Computed values

Q: What does RPBE give for TiCoB (P-62m) (compare: mixture)?
A: The GGA-RPBE atomic volume is 10.48 Å3/atom and the RPBE enthalpy of formation ΔHf at 0 K is -0.685 eV atom⁻¹.

Q: What does RPBE give for Pb2HgF6 (P-62c) (compare: mixture)?
A: The GGA-RPBE atomic volume is 16.57 Å3/atom and the RPBE enthalpy of formation ΔHf at 0 K is -1.886 eV atom⁻¹.